DFT results

trigonal Th2AsH3 (P-3m1, #164); r2SCAN meta-GGA; unit cell volume (6 atoms): 94.68 Å³
trigonal Cd2SrCs3Cl9 (P-3m1, #164); r²SCAN+rVV10; unit-cell volume: 458.2 Å³; number of formula units Z: 1; volume per atom: 30.55 Å³